Compound, Symmetry, Functional, Minimum principal piezoelectric strain coefficient for a field along the polar axis [pC/N], Highest piezoelectric coupling k² for thickness-shear vibration [%], "max. clamped-film piezoelectric constant e31,f [C m⁻²]", "max. harvester FoM e31,f²/ε [GPa]"
K2Mo4O13, P6, DFT (r2SCAN), -12.5, 16.4, 1.52, 13.9
NaSrBrCl2, P63mc, DFT-PBEsol, -12.6, 15.2, 0.39, 1.7
Ca7Mg5Te4O24, R3, DFT (r2SCAN), -3.2, 11.7, 1.03, 6.3
K2GeO3, Cmc21, DFT-PBEsol, -3.8, 2.1, 0.22, 0.8